Computed values

| Compound | Symmetry | Method | Result |
|---|---|---|---|
| LiPdInF6 | No. 102 | r2SCAN shifted to the HSE06 gap | ordinary refractive index at 589 nm 1.56; index of refraction for c-polarized light (589 nm) 1.59 |
| Sr2GeCl6 | No. 14 | r2SCAN+rVV10 shifted to the HSE06 gap | index of refraction along a at a wavelength of 589 nm 1.95; index of refraction at 589 nm for light polarized perpendicular to the ab-plane 1.96; real part of the refractive index for E ∥ b at 589 nm 1.98 |